Formula  Space group  Theory  Result
PdCu₄Ga₄  I4/mmm, No. 139  r2SCAN meta-GGA  energy above hull 108 meV/atom; cohesive energy 3.58 eV/atom; states at Fermi level 0.25 per eV per atom; unenhanced Sommerfeld coefficient 5.40 mJ/(mol K²); density 8.75 g/cm³
Tm₂Ni₁₂P₇  P-6, No. 174  r2SCAN meta-GGA  energy above hull 0.0 meV/atom; states at Fermi level 0.47 per eV per atom; unenhanced Sommerfeld coefficient 23.5 mJ/(mol K²); density 8.27 g/cm³
EuRuTeO₆  P-31c, No. 163  r2SCAN meta-GGA  energy above hull 15 meV/atom; cohesive energy 4.84 eV/atom; states at Fermi level 0.52 per eV per atom; unenhanced Sommerfeld coefficient 11.07 mJ/(mol K²); density 6.52 g/cm³; formation energy with spin-orbit coupling -1.748 eV/atom
Ti2Fe3Ge  R-3m  r2SCAN meta-GGA  energy above hull 25 meV/atom; cohesive energy 4.90 eV/atom; states at Fermi level 0.36 per eV per atom; unenhanced Sommerfeld coefficient 5.16 mJ/(mol K²); density 6.91 g/cm³